{"formula": "tetragonal Pd3PtZn4", "sg": "I4/mmm", "xc": "DFT (r2SCAN)", "conventional cell volume (Z = 2) [Å³]": 223.5, "volume per atom [Å³]": 13.97}
{"formula": "triclinic CrMoO6", "sg": "P-1", "xc": "r²SCAN+rVV10", "conventional cell volume (Z = 2) [Å³]": 189.8}
{"formula": "ThHf4N6", "sg": "Cmcm", "xc": "r²SCAN+rVV10", "conventional cell volume [Å³]": 553.5, "number of formula units Z": 4}
{"formula": "Pd4V2O9", "sg": "P-3c1", "xc": "r²SCAN+U", "conventional cell volume (Z = 2) [Å³]": 334.8}
{"formula": "cubic CaSn3", "sg": "Pm-3m", "xc": "DFT (r2SCAN)", "conventional cell volume (Z = 1) [Å³]": 106.6}
{"formula": "orthorhombic SrMgPd", "sg": "Pnma", "xc": "PET-MAD-S 1.6 (machine-learned potential)", "conventional cell volume [Å³]": 300.0, "number of formula units Z": 4, "volume per atom [Å³]": 25.00}
{"formula": "Ta2P3", "sg": "P-6m2", "xc": "LAK", "conventional cell volume (5 atoms) [Å³]": 87.33, "volume per atom [Å³]": 17.47}
{"formula": "tetragonal LuZrSb", "sg": "P4/nmm", "xc": "DFT-PBE", "conventional cell volume (Z = 2) [Å³]": 147.6}
{"formula": "tetragonal RbMg2Zn2As3", "sg": "P-4m2", "xc": "DFT-PBEsol", "conventional cell volume [Å³]": 188.0, "number of formula units Z": 1, "volume per atom [Å³]": 23.50}
{"formula": "tetragonal KFeI4", "sg": "P4/nbm", "xc": "DFT (r2SCAN)", "conventional cell volume (12 atoms) [Å³]": 523.3, "volume per atom [Å³]": 43.61}
{"formula": "orthorhombic Ba2Bi2O5", "sg": "Pnma", "xc": "DFT-PBEsol", "conventional cell volume [Å³]": 750.6, "number of formula units Z": 4}
{"formula": "hexagonal KSe", "sg": "P6_3/mmc", "xc": "hybrid DFT (HSE06)", "conventional cell volume (8 atoms) [Å³]": 279.1}
{"formula": "rhombohedral HgBeS2", "sg": "R3m", "xc": "DFT-PBEsol", "conventional cell volume (hexagonal axes, 12 atoms) [Å³]": 231.3}
{"formula": "monoclinic Be2HgZnTe2Se2", "sg": "Cm", "xc": "DFT-PBEsol", "conventional cell volume [Å³]": 757.4, "number of atoms in the cell": 32, "volume per atom [Å³]": 23.67}
{"formula": "orthorhombic LaFe2AsN", "sg": "Cmcm", "xc": "MACE-MPA-0 (machine-learned potential)", "conventional cell volume (Z = 4) [Å³]": 289.1, "volume per atom [Å³]": 14.46}
{"formula": "monoclinic RuAl7", "sg": "P2/m", "xc": "hybrid DFT (HSE06)", "conventional cell volume [Å³]": 122.7, "number of formula units Z": 1}
{"formula": "RbGe3As3", "sg": "Pnma", "xc": "DFT (r2SCAN)", "conventional cell volume [Å³]": 775.3, "number of atoms in the cell": 28, "volume per atom [Å³]": 27.69}
{"formula": "rhombohedral KLi2Sb", "sg": "R3m", "xc": "B3LYP", "conventional cell volume (hexagonal axes) [Å³]": 374.5, "number of formula units Z": 3}
{"formula": "trigonal ZrTa2Rh9", "sg": "P-3m1", "xc": "r²SCAN+rVV10", "conventional cell volume (12 atoms) [Å³]": 174.3}
{"formula": "hexagonal BaGeO3", "sg": "P6_3/mmc", "xc": "DFT (r2SCAN)", "conventional cell volume [Å³]": 140.8, "number of atoms in the cell": 10}
{"formula": "cubic ScNi4Zn", "sg": "F-43m", "xc": "DFT (r2SCAN)", "conventional cell volume (24 atoms) [Å³]": 299.6, "volume per atom [Å³]": 12.48}
{"formula": "Sr2Cu3AuAs4", "sg": "P-4m2", "xc": "DFT (r2SCAN)", "conventional cell volume (Z = 1) [Å³]": 194.4}
{"formula": "rhombohedral InCuO", "sg": "R-3m", "xc": "DFT-PBEsol", "conventional cell volume (hexagonal axes, 36 atoms) [Å³]": 593.0}
{"formula": "Zr2CoNi", "sg": "P21/m", "xc": "DFT-PBEsol", "conventional cell volume [Å³]": 127.0, "number of formula units Z": 2}
{"formula": "orthorhombic Cd2HgZnSTe3", "sg": "Amm2", "xc": "DFT (r2SCAN)", "conventional cell volume [Å³]": 495.8, "number of formula units Z": 2}
{"formula": "triclinic MgHgSn2As3P", "sg": "P1", "xc": "hybrid DFT (HSE06)", "conventional cell volume [Å³]": 217.6, "number of formula units Z": 1}
{"formula": "monoclinic Nd2GeS", "sg": "C2/c", "xc": "r²SCAN+rVV10", "conventional cell volume (32 atoms) [Å³]": 831.0, "volume per atom [Å³]": 25.97}
{"formula": "Cs2LiCl3", "sg": "Cmcm", "xc": "r²SCAN+rVV10", "conventional cell volume [Å³]": 735.6, "number of formula units Z": 4, "volume per atom [Å³]": 30.65}
{"formula": "monoclinic Cd8GeSi8Sb15", "sg": "C2", "xc": "HSEsol", "conventional cell volume (64 atoms) [Å³]": 1853}
{"formula": "cubic Mg3PbSe4", "sg": "Pm-3m", "xc": "DFT (r2SCAN)", "conventional cell volume [Å³]": 186.1, "number of formula units Z": 1}
{"formula": "Ga2AlN3", "sg": "Cmc21", "xc": "PET-OMat-S (machine-learned potential)", "conventional cell volume (24 atoms) [Å³]": 272.8}
{"formula": "tetragonal Hf2ZrTiO8", "sg": "I-4", "xc": "DFT-PBEsol", "conventional cell volume [Å³]": 259.7, "number of atoms in the cell": 24}